[HSE06 hybrid DFT] AuGeAs (C2), oxygen dopant on an arsenic site (OAs): transition level above valence band (+1/0) = 0.45 eV, transition level below conduction band (+1/0) = 0.00 eV
[PBE0] HfO2 (Pca21), Si on Hf's site next to Sr on Hf's site (remark: the host may rearrange around Si_Hf–Sr_Hf(0)): transition level above valence band (0/-2) = 2.01 eV